crystal & symmetry & method & result \\
\hline
Cu$_4$GeP$_{10}$ & R3m, rhombohedral & PBEsol & volume of the conventional unit cell (hexagonal axes, 45 atoms) 749.3 Å³ \\
MoIrRu3Ni3 & P-4m2 & r2SCAN & volume of the conventional unit cell 102.1 Å³; number of formula units Z 1 \\
CaB$_6$ & Pm-3m, cubic & LAK & volume of the conventional unit cell (Z = 1) 71.33 Å³; volume per atom 10.19 Å³ \\
ordered In$_{0.5}$Al$_{1.5}$O$_3$ & R-3, rhombohedral & MACE-MPA-0+D3(BJ) (machine-learned potential) & volume of the conventional unit cell (hexagonal axes, 30 atoms) 315.5 Å³ \\
titanite-type CaAlSiO$_4$F & - & PBEsol & volume of the conventional unit cell (Z = 4) 345.0 Å³; volume per atom 10.78 Å³ \\
Lu3NiGa5 & P-62m & MACE-MPA-0 (machine-learned potential) & volume of the conventional unit cell (Z = 1) 165.9 Å³ \\
CoPdSbAs & Pmm2, orthorhombic & PET-OMAD-S (machine-learned potential) & volume of the conventional unit cell (Z = 2) 134.0 Å³ \\
TiSiGe & Pm, monoclinic & r2SCAN & volume of the conventional unit cell 90.74 Å³; number of formula units Z 2 \\